crystal; symmetry; method; remark; result
fluorite-type LuH2; Fm-3m; B3LYP; -; unit cell volume (Z = 4) 129.4 Å³
cubic AuCs2I; Fm-3m; GGA-PBEsol; -; conventional cell volume (Z = 4) 667.3 Å³
rhombohedral CsO3RbSn2; R-3m; r²SCAN-L; -; "volume of the conventional unit cell (hexagonal axes) 525.4 Å³; number of formula units Z 3"
orthorhombic Cd4SeTe3; Amm2; r²SCAN; -; "unit cell volume 537.7 Å³; number of formula units Z 2"
orthorhombic Al2NiY; Cmcm; GGA-PBE; -; cell volume V (Z = 4) 286.7 Å³
orthorhombic ClF5V2; Imm2; r²SCAN; -; "volume of the unit cell 227.2 Å³; number of atoms in the cell 16; volume per atom 14.20 Å³"
orthorhombic Ge4Nb3TaY2; C222; r²SCAN; -; "volume of the conventional unit cell 389.5 Å³; number of formula units Z 2; volume per atom 19.47 Å³"
cubic perovskite BiKO3; Pm-3m; GGA-PBEsol; -; "volume of the conventional unit cell 75.06 Å³; number of formula units Z 1"
rhombohedral AgNiSrZn; R3m; GGA-PBEsol; -; "unit-cell volume (hexagonal axes) 252.1 Å³; number of formula units Z 3"
monoclinic CsIn2K3O8Sc2; C2/m; GGA-PBEsol; -; "unit-cell volume 470.7 Å³; number of formula units Z 2; volume per atom 14.71 Å³"
Al; -; LAK; -; "unit cell volume 63.29 Å³; number of atoms in the cell 4"
AgBSe2; C2/m; PET-OMat-S (machine-learned potential); -; cell volume (Z = 4) 338.6 Å³
trigonal AgCl6FrSn; P312; r²SCAN+SOC; -; "conventional cell volume (9 atoms) 319.5 Å³; volume per atom 35.51 Å³"
orthorhombic CoFeNi2; Pmma; MACE-MPA-0 (machine-learned potential); -; "volume of the unit cell 89.69 Å³; number of atoms in the cell 8"
rhombohedral HfN2Ti; R-3m; r²SCAN; -; "volume of the conventional unit cell (hexagonal axes) 127.3 Å³; number of formula units Z 3"
trigonal Hf2MoN4Nb; P3m1; LDA; -; "unit cell volume (Z = 1) 85.67 Å³; volume per atom 10.71 Å³"
monoclinic Bi3S2SbSe4; Cm; r²SCAN+D3(BJ); -; "unit-cell volume (20 atoms) 550.9 Å³; volume per atom 27.54 Å³"
monoclinic IrSe4V; C2/m; rev-vdW-DF2; -; "cell volume 242.0 Å³; number of atoms in the cell 12"
TiSnSeTe3; P3m1; LDA; -; "cell volume V 152.8 Å³; number of formula units Z 1"
tetragonal PbTe3Tl4; I4/mcm; revPBE; -; "unit cell volume 1145 Å³; number of formula units Z 4"
rhombohedral Br6Na2PbSr; R3; r²SCAN+rVV10+SOC; -; "unit cell volume (hexagonal axes) 978.7 Å³; number of formula units Z 3"
Pd4CuIn; C2/m; r²SCAN+rVV10; -; "volume of the conventional unit cell (Z = 2) 179.1 Å³; volume per atom 14.92 Å³"
Co2Ga2Ge; P-3m1; r²SCAN+rVV10; -; "unit cell volume 65.80 Å³; number of atoms in the cell 5"
Ba2TaAs3; Cmcm; r²SCAN+rVV10; -; "unit cell volume (Z = 4) 677.0 Å³; volume per atom 28.21 Å³"
Ag2Mg2CS; P4mm; WC; -; "conventional cell volume (6 atoms) 105.8 Å³; volume per atom 17.63 Å³"
YAg2Ga2; I4/mmm; GGA-PBEsol; -; volume of the conventional unit cell (10 atoms) 194.1 Å³
YIn3AlN5; R3m; r²SCAN+D3(BJ)-ATM; -; "cell volume (hexagonal axes) 449.0 Å³; number of atoms in the cell 30; volume per atom 14.97 Å³"
Nb2Se; P4/nmm; r²SCAN+rVV10; -; unit-cell volume (6 atoms) 114.1 Å³
rhombohedral AsGa; R-3m; PET-MAD-S 1.6 (machine-learned potential); -; cell volume V (hexagonal axes, Z = 6) 276.0 Å³
orthorhombic LaPt4Si4Th; Cmmm; MS0; doubtful: it relaxed to a cell whose proportions differ from the given one's by over 8%; "unit-cell volume 354.2 Å³; number of formula units Z 2"
cubic Cd4OS3; P-43m; HSE; -; "cell volume (Z = 1) 182.7 Å³; volume per atom 22.84 Å³"
Cd2HfO4; C2/m; r²SCAN+rVV10; -; volume of the conventional unit cell (14 atoms) 185.4 Å³